formula & space group & theory & interband contribution to ε$_{2}$ at 3 eV & interband contribution to ε$_{2}$ at 5 eV \\
\hline
Sn$_{3}$AuAs & C2/m, no. 12 & r2SCAN+rVV10 & 16 & 7.0 \\